Computed values

| compound | space group | system | theory | remark | result |
|---|---|---|---|---|---|
| Si19Te8 | R3c | (01-12) surface | r2SCAN meta-GGA | - | surface energy 0.68 J/m² |
| NiTe$_6$O$_{13}$ | R$\bar{3}$, No. 148 | evaluated at temperature T = 600 K | r2SCAN+U | - | frequency below which heat is carried (50%) 34 cm-1; frequency below which heat is carried (90%) 165 cm-1 |
| Ag$_5$ZnGa$_2$ | Pbam, No. 55 | - | r2SCAN meta-GGA | - | states at the Fermi level per eV per atom of its element (Ag 4d) 0.055; states at the Fermi level per eV per atom of its element (Zn 3d) 0.007; states at the Fermi level per eV per atom of its element (Ga 4s) 0.13; states at the Fermi level per eV per atom of its element (Ga 4p) 0.50 |
| MgPSeS2 | C2/m | Cl on S's site | r2SCAN+rVV10 with HSE06 band edges | - | zero phonon line (hole capture at charge -1) 1.81 eV; relaxation energy (hole capture at charge -1) 0.57 eV; mean phonon energy (hole capture at charge -1) 30 meV; lower bound on the Huang Rhys factor (hole capture at charge -1) 19.0; classical barrier to nonradiative capture (hole capture at charge -1) 0.68 eV; emission peak if radiative (hole capture at charge -1) 1.25 eV |
| SrB$_2$C$_2$(100) surface | P4/mbm, No. 127 | 10.8 Å slab | DFT (PBEsol) | - | calculated band gap 0.15 eV |
| Ti$_3$RhPtIn$_3$ | P$\bar{6}$, No. 174 | - | r2SCAN meta-GGA | - | bulk modulus 134 GPa |
| Sn$_2$Sb$_2$Te$_4$S | P$\bar{3}$m1, No. 164 | - | r2SCAN+rVV10 | - | electron density of states mass 0.19 m_e; effective density of conduction states at 300 K 2.1e+18 per cm³; distance to the next conduction band 0.21 eV; hole mass 0.10 m_e; hole density of states mass 0.095 m_e; effective density of valence states at 300 K 7.3e+17 per cm³ |
| ordered In$_{0.6}$Ga$_{0.4}$As(100) surface | C2, No. 5 | 14.0 Å slab | r2SCAN+D3(BJ) | - | surface ionization energy 4.68 eV |
| LiPd | P-6m2 | - | r2SCAN meta-GGA | - | plasma frequency 6.30 eV; rms Fermi velocity 8.94 ×10⁵ m/s; resistivity times mean free path 11.8 ×10⁻¹⁶ Ω m²; lowest plasma frequency 3.50 eV; highest plasma frequency 7.31 eV; resistivity times mean free path along best axis 8.91 ×10⁻¹⁶ Ω m² |
| BaPdSnSi$_2$ | I4mm, No. 107 | Cd$_{Pd}$ center, 1 of 5 replaced | HSE06 hybrid DFT | - | density of states within about 0.4 eV of the Fermi level 0.268 states/eV per atom |
| Sr$_2$CrO$_3$Br | P4/nmm, No. 129 | - | r2SCAN+U+rVV10 | - | highest phonon frequency 713 cm-1; highest longitudinal phonon frequency at gamma 708 cm-1; mean phonon frequency 269 cm-1; Debye temperature of the mean phonon frequency 516 K; widest phonon gap 31 cm-1; zero point energy 50.0 meV/atom |
| HfZrO4 | Pc | Al on Hf's site next to W on Hf's site, an ordered alloy | HSE06 hybrid DFT | some electrons of Al_Hf–W_Hf(-5) may be the host's own; Al_Hf–W_Hf(-5) may not be converged | net spin moment (charge -5) 0 μB |
| TlSrScBr6 | P-31c | - | r2SCAN+rVV10 | - | electron density of states mass 4.6 m_e; effective density of conduction states at 300 K 2.4e+20 per cm³; distance to the next conduction band 0.02 eV; hole mass 0.74 m_e; hole density of states mass 0.71 m_e; effective density of valence states at 300 K 1.5e+19 per cm³ |
| Ba$_2$CaSb$_2$ | P2$_1$/c, No. 14 | - | r2SCAN+rVV10 | - | elastic constant (C11) 45.3 GPa; elastic constant (C12) 23.9 GPa; elastic constant (C13) 15.0 GPa; elastic constant (C22) 39.3 GPa; elastic constant (C23) 21.7 GPa; elastic constant (C33) 51.7 GPa |
| SrZrN$_2$ | R$\bar{3}$m, No. 166 | - | r2SCAN meta-GGA | - | density 5.89 g/cm³; cohesive energy 5.83 eV/atom |
| Ti$_2$MoPd(110) surface | Fm$\bar{3}$m, No. 225 | 4.4 Å slab | DFT (PBEsol) | - | density of states within about 0.2 eV of the Fermi level 0.794 states/eV per atom |